First-principles data

| Crystal | Symmetry | Case | Theory | Remark | Result |
|---|---|---|---|---|---|
| 2H-WS2 | - | Bi on the S site | HSE | - | zero-phonon transition energy for electron capture by the q = 0 defect 1.34 eV; reorganisation energy λ for electron capture by a centre of charge 0 0.09 eV; average vibrational quantum for electron capture by a centre of charge 0 22 meV; Huang–Rhys factor S (lower bound, electron capture, q = 0) 4.3; classical barrier for electron capture by multiphonon emission at a center of charge 0 4.11 eV; photoluminescence peak energy for radiative recombination of a conduction-band electron with the defect in charge state 0 1.25 eV |
| GaInCu2Se4 | I-4 | - | r²SCAN | - | elastic constant C11 87.2 GPa; elastic constant C12 53.6 GPa; elastic constant C13 54.4 GPa; elastic constant C33 88.1 GPa; elastic constant C44 37.8 GPa; elastic constant C66 37.7 GPa |
| CaMnIrGe2 | I-4m2 | (103) surface, ending in Ir over Ge | r²SCAN | - | workfunction 4.5 eV |
| SrCaAuGa | Amm2 | - | r²SCAN | - | imaginary part of the interband dielectric function at 3 eV 4.9; imaginary part of the interband dielectric function at 5 eV 5.1 |
| InGdBa3S6 | R-3c | - | r2SCAN+rVV10 and HSE06 | - | highest polar LO phonon frequency 306 1/cm |
| TaSc2C3 | C2/m | - | r²SCAN | - | imaginary part of the interband dielectric function at 3 eV 9.6; imaginary part of the interband dielectric function at 5 eV 7.6 |
| Sn2Ba3P4(10-1) slab | P2_1/c | Sn termination above P, from the bulk band edges | HSE | - | surface electron affinity χ 2.5 eV |
| orthorhombic Li3PO4(101) covered by hexagonal NbN(10-10) | - | - | r2SCAN+rVV10 | - | closest atomic contact across the interface 2.02 Å; interfacial dipole 0.75 eV |
| CuIrW | P4/nmm | - | GGA-PBEsol | - | basal-plane ρλ 6.142 10⁻¹⁶ Ω m²; out-of-plane (c-axis) ρλ product 15.96 10⁻¹⁶ Ω m²; isotropic Poisson ratio (VRH) 0.322; longitudinal acoustic velocity (polycrystalline average) 4.804 km/s; transverse sound velocity vt of the polycrystalline aggregate 2.464 km/s; Debye characteristic temperature from elastic data 342.8 K |
| BiGa2PO8 | Cmmm | - | revPBE0 | - | calculated minimum direct band gap 2.020 eV |
| Al4GaBAs6 | Cm | - | PET-MAD-S 1.6 (machine-learned potential) | - | bulk modulus B0 75 GPa |
| a-La0.7B0.3O1.5 in contact with GaN | - | - | dielectric-dependent PBE0 | a learned potential made the glass | calculated insulator bandgap Eg 6.001 eV |